a dielectric-dependent hybrid + SOC run on LaAlxLu1−xO3 (x = 0.5)/KTaxNb1−xO3 (x = 0.75) interface grown on KTa0.75Nb0.25O3(001) finished: calculated first layer's gap = 6.486 eV, calculated second layer's gap = 3.450 eV
HSE06 + SOC run on InxAl1−xN (x = 0.25)/InxGa1−xN (x = 0.125) interface grown on GaN(0001) finished: calculated first layer's gap = 3.569 eV, calculated second layer's gap = 2.746 eV